Calculated properties

CaCoAuSi2 [I-4m2, tetragonal] by PBEsol+DMFT → electronic heat capacity coefficient γ 20.690 mJ/(mol K²)
Ti2Rh2Cu2InAl [P-4m2, tetragonal] by r²SCAN → energy above hull 66 meV/atom, cohesive energy 4.81 eV/atom, states at Fermi level 0.75 per eV per atom, unenhanced Sommerfeld coefficient 14.16 mJ/(mol K²), density 8.12 g/cm³
Cu2VTe2S2 [Cmm2, orthorhombic] by PBEsol+DMFT → electronic heat capacity coefficient γ 6.482 mJ/(mol K²)
Co2Ga2S5 [P63/mmc, hexagonal] by PBEsol+DMFT → electronic heat capacity coefficient γ 59.859 mJ/(mol K²)
HfFeAl2 [Pnma, orthorhombic] by r²SCAN → energy above hull 116 meV/atom, cohesive energy 4.86 eV/atom, states at Fermi level 0.42 per eV per atom, unenhanced Sommerfeld coefficient 3.92 mJ/(mol K²), density 7.57 g/cm³, formation energy with spin-orbit coupling -0.310 eV/atom
CaPb2Nb3O9 [P-3m1, trigonal] by PBEsol+DMFT → electronic heat capacity coefficient γ 12.15 mJ/(mol K²)
MnFeRuGe [F-43m] by r²SCAN → energy above hull 92 meV/atom, cohesive energy 4.66 eV/atom, states at Fermi level 0.58 per eV per atom, unenhanced Sommerfeld coefficient 5.48 mJ/(mol K²), density 9.24 g/cm³
Ti4Zn3In [P4/mmm, tetragonal] by r²SCAN → energy above hull 0.0 meV/atom, cohesive energy 3.47 eV/atom, states at Fermi level 0.35 per eV per atom, unenhanced Sommerfeld coefficient 6.48 mJ/(mol K²), density 6.38 g/cm³
Na2Ag2HfTe4 [C2/m, monoclinic] by r²SCAN+rVV10 → energy above hull 42 meV/atom, cohesive energy 3.53 eV/atom, states at Fermi level 0.03 per eV per atom, unenhanced Sommerfeld coefficient 0.72 mJ/(mol K²), density 6.49 g/cm³, formation energy with spin-orbit coupling -0.710 eV/atom
Ti2NiPtGa2 [P-6m2] by r²SCAN → energy above hull 45 meV/atom, cohesive energy 4.93 eV/atom, states at Fermi level 0.48 per eV per atom, unenhanced Sommerfeld coefficient 6.72 mJ/(mol K²), density 9.30 g/cm³, formation energy with spin-orbit coupling -0.697 eV/atom
zinc molybdenum oxide (ZnMoO4) [P2/c, monoclinic] by a learned potential, harmonic, on a structure that the potential relaxed and DFT didn't → ratio of the lowest phonon gap's upper edge to its lower (1 if there is no gap) by a learned potential 1.03, zero-point energy by a learned potential 71.5 meV per atom, vibrational entropy at 298 K by a learned potential 112.8 J/(mol K) [expt.: ZnMoO4 (P-1): standard entropy 133.72 J/(mol K)]
TiVN(100) [P21/c, monoclinic], slab thickness = 10.0 Å by PBEsol+DMFT → electronic heat capacity coefficient γ 6.234 mJ/(mol K²)